{"compound": "Pm-3m HoRh(110) on F-43m TiNiSn(110)", "method": "r2SCAN+rVV10", "shortest interatomic distance across the interface [angstrom]": 2.57, "interfacial dipole [eV]": -0.633}
{"compound": "P3221 SiO2(01-11) on R-3c AlF3(10-14)", "method": "r2SCAN+rVV10", "shortest interatomic distance across the interface [angstrom]": 1.59}